Calculated properties

Q: What does Boltzmann equation in r²SCAN+rVV10 give for Bi<sub>10</sub>Te<sub>3</sub> in R-3m (remark: without scattering by electrons; metallic, and in good metals electrons carry most of the heat; the lattice part leaves out scattering by electrons, so may be too high)?
A: The isotropic average of the lattice thermal conductivity tensor at 300 K (Boltzmann transport, r2SCAN meta-GGA) is 1.56 W/m-K.

Task: estimate the Boltzmann equation in r²SCAN result for MgZnO2 in Pmc21 (temperature: 300).
Answer: isotropic average of the lattice thermal conductivity tensor at 300 K (Boltzmann transport, r2SCAN meta-GGA) 33.23 W/m-K, lattice thermal conductivity along the least conductive direction at 300 K (r2SCAN) 28.2 W/m-K, max-to-min anisotropy ratio of the phonon thermal conductivity at 300 K from r²SCAN BTE calculations 1.38, average phonon linewidth-to-frequency ratio at 300 K from the Boltzmann transport equation with r2SCAN 0.83 % and wave-like tunneling fraction of the lattice thermal conductivity at 300 K from the Boltzmann transport equation with r2SCAN 0.50 %